Computed values

[r²SCAN] FeRh4Ge2 (I4/mmm): formation energy from the elements = -0.31 eV atom⁻¹
[r²SCAN] orthorhombic CuPd₂S₄ (Cmmm, no. 65): Cu 3d projected DOS at the Fermi level (states/eV per Cu atom) = 0.15, Pd 4d projected DOS at the Fermi level (states/eV per Pd atom) = 0.15, S 3p projected DOS at the Fermi level (states/eV per S atom) = 0.17
[r2SCAN with HSE06 band edges] monoclinic K₂Ag₄S₃ (C2/m, no. 12), Fe_Ag, atomic position 4i: 0.49, 0, 0.62 (remark: further charges may be stable): (2+/+) thermodynamic transition level above the valence band edge = 0.44 eV, (2+/+) thermodynamic transition level below the conduction band edge = 0.43 eV
[r²SCAN] tetragonal Ca₄YAu₅ (P4/mmm, no. 123): plasma energy = 5.74 eV, root-mean-square Fermi velocity = 6.63 ×10⁵ m/s, ρ·λ = 10.9 ×10⁻¹⁶ Ω m², lowest plasma frequency ωp = 5.26 eV, maximum plasma energy ħω_p = 5.97 eV, ρλ along the most favorable axis = 10.0 ×10⁻¹⁶ Ω m²
[r²SCAN] orthorhombic RaCu₃O₄ (Cmmm, no. 65): magnetization M = 0.00 μB per atom
[r2SCAN+rVV10 with HSE06 band edges] F-43m ErAuSn(110) on P-43m Cu3TaTe4(110) (remark: 4f levels left out): valence band offset Ev(film) − Ev(substrate) = 0.86 eV, conduction band offset Ec(film) − Ec(substrate) = -0.75 eV
[r2SCAN+rVV10 with HSE06 band edges] TaSb₂(20-1) (C2/m) on Ba₂ZrS₄(001) (I4/mmm) (remark: this method failed a lab check: a barrier's change between two metals on one substrate): φBn = -0.05 eV, φBp = 1.42 eV
[r2SCAN + SOC] orthorhombic zirconyl fluoride (ZrOF₂) (Pca2₁, no. 29), n-type carriers: Seebeck coefficient α for a doping density of 1e+18/cm³ at 900 K = -856 μV K⁻¹, Seebeck coefficient α for a doping density of 1e+19/cm³ at 900 K = -658 μV K⁻¹, Seebeck coefficient α for a doping density of 1e+20/cm³ at 900 K = -460 μV K⁻¹, Seebeck coefficient α for a doping density of 1e+21/cm³ at 900 K = -261 μV K⁻¹
[r²SCAN] hexagonal Ca₂AgCd₃As₄ (P-6m2, no. 187): formation energy from the elements = -0.60 eV atom⁻¹
[r2SCAN+rVV10] triclinic Be₂(BO₃)(OH)·H₂O (P1, no. 1): calculated E_gap = 6.07 eV
[r2SCAN+U] Ni2MoO6 (P-31m): calculated E_gap = 0.00 eV
[AM05] Sc3Ir2Ag (P4/mmm) (remark: doubtful): density of electronic states g(E) within roughly 0.2 eV on either side of the Fermi level = 0.445 states/eV per atom